{"compound": "Sc3In5BAl3N12", "space_group": "P31m", "method": "r2SCAN+D3(BJ)-ATM", "unit cell volume [Å³]": 308.6, "number of atoms in the cell": 24}
{"compound": "Fe₄GaY₄", "space_group": "C2/m", "method": "DFT-r2SCAN", "unit cell volume (Z = 2) [Å³]": 373.5}
{"compound": "Ge₂NaPd₃", "space_group": "P6/mmm", "method": "DFT-r2SCAN", "unit cell volume [Å³]": 106.9, "number of formula units Z": 1}
{"compound": "B₂Ba₂CoO₆", "space_group": "R-3m", "method": "DFT-r2SCAN", "unit-cell volume (hexagonal axes, 33 atoms) [Å³]": 409.3}
{"compound": "A15 Cr₃Si", "method": "DFT-PBEsol", "volume of the conventional unit cell (8 atoms) [Å³]": 88.96}
{"compound": "Cd₄SeTe₃", "space_group": "P-43m", "method": "bond-order (force field)", "conventional cell volume [Å³]": 258.5, "number of formula units Z": 1, "volume per atom [Å³]": 32.32}
{"compound": "hcp Fe", "method": "DFT-PBEsol", "conventional cell volume (2 atoms) [Å³]": 19.59}
{"compound": "Li2CuAlN2", "space_group": "Pmn21", "method": "PET-MAD-S 1.6 (machine-learned potential)", "volume of the conventional unit cell [Å³]": 112.0, "number of atoms in the cell": 12}
{"compound": "CdMg₂Se₄Zn", "space_group": "Cm", "method": "PBEsol+D3(BJ)", "conventional cell volume [Å³]": 405.6, "number of atoms in the cell": 16, "volume per atom [Å³]": 25.35}
{"compound": "Ag₂Cd₂Hg", "space_group": "I4/mmm", "method": "r2SCAN+rVV10", "conventional cell volume (10 atoms) [Å³]": 190.8}
{"compound": "FeMg₄Rh₅", "space_group": "P4/mmm", "method": "DFT-PBEsol", "conventional cell volume (Z = 1) [Å³]": 142.8}
{"compound": "AlFe₃Y₂", "space_group": "R-3m", "method": "optPBE-vdW", "unit cell volume (hexagonal axes) [Å³]": 302.9, "number of atoms in the cell": 18}